Pd5Pt3Si4 (I-42m)
functional: HSE
speed of sound (longitudinal, polycrystalline): 4.994 km/s
transverse sound velocity v_t of the polycrystalline aggregate: 2.392 km/s
θ_D from the mean sound velocity: 322.9 K